Formula, Space group, System, Theory, Remark, Result
Sc4Mg3Ga, "P4/mmm, No. 123", -, r²SCAN, -, plasma frequency 2.66 eV; root mean square (RMS) electron velocity on the Fermi surface 2.92 ×10⁵ m/s; figure of merit ρ_0λ 22.8 ×10⁻¹⁶ Ω m²; min. plasma freq. 2.33 eV; largest principal plasma frequency 2.82 eV; product of bulk resistivity and mean free path (ρ_0λ) along the optimal axis 20.5 ×10⁻¹⁶ Ω m²
amorphous Ga0.66Zn0.18In0.08Sn0.08O1.45, -, -, r²SCAN+rVV10, a learned potential made the glass, average Ga Born effective charge Z* 2.93 e; average In Born effective charge Z* 3.26 e; average O Born effective charge Z* -2.00 e; average Sn Born effective charge Z* 4.00 e; average Zn Born effective charge Z* 2.14 e
orthorhombic perovskite SrRuO3, -, -, HSE, -, calculated E_g (direct) 0.83 eV
Rh2PdPtO4, P2/m, -, MACE-MPA-0 (machine-learned potential), -, ΔE_mix vs. R-3m RhPdO2 and R-3m RhPtO2 21.00 meV per atom
CoZn3, I4/mmm, -, r²SCAN + spin-orbit coupling, -, spin magnetisation 0.24 T
ZnNiAlO4, "C2/c, No. 15", -, r²SCAN+U and HSE06, -, frequency of the highest polar LO mode 749 cm-1
MnCuSb, F-43m, -, r²SCAN + spin-orbit coupling, -, μ_orb of Sb (spins ∥ c) -0.002 Bohr magnetons
Y2ErZn6Al6, "Fmmm, No. 69", -, HISS, -, net magnetic moment μ 0.2 μ_B/atom
Cs2ThU3O12, "R-3m, No. 166", -, r²SCAN shifted to the HSE06 gap, -, photon energy hν at the 1 per micron onset of direct absorption 4.20 eV; calculated E_onset − E_g 0.36 eV; photon energy hν at the 10 per micron onset of direct absorption 4.38 eV; 589 nm absorption coefficient due to k-conserving transitions 0.00 per μm; theoretical maximum power conversion efficiency of a 0.5 μm thick solar cell from direct absorption 0.0 %
YCuGa2, Cmcm, -, r²SCAN, -, electronic density of states at the Fermi level N(E_F) 0.43 per eV per atom
PKU-5 (Al4B6O15), -, interstitial H, "r²SCAN, against HSE06's band edges", -, donor level below the CBM 3.84 eV; deepest defect level measured from the nearest band edge 3.84 eV; E_A − E_V 3.93 eV; H⁺ interstitial formation energy at the valence band edge -2.02 eV
CSe, Pnma, -, PET-OMat-S+D3(BJ) (machine-learned potential), doubtful: it relaxed to a cell whose proportions differ from the given one's by over 8%, V/N 25 Å^3/atom
KMg4Sb3, "R-3m, No. 166", ε_biax = +2% in the (0001) plane, MACE-MPA-0+D3(BJ) (machine-learned potential), -, lowest zone-center optical phonon frequency (negative if imaginary) 49.52 cm-1
Ag2HgGeSe2S2, "Fmm2, No. 42", CB electrons, HSE06 + spin-orbit coupling, -, maximum S²σ/τ at room temperature 1.3 ×10¹⁰ W/(m K² s); maximum S²σ/τ at 600 K 3.6 ×10¹⁰ W/(m K² s); maximum S²σ/τ at 900 K 7.0 ×10¹⁰ W/(m K² s)
CuMg(OH)4, P-1, -, r²SCAN+U+rVV10, -, V/N 8 Å^3/atom
SrPtGa2Si, "I4mm, No. 107", in the unit cell of SrPtAl2Si, HSE, -, calculated band gap 0.0 eV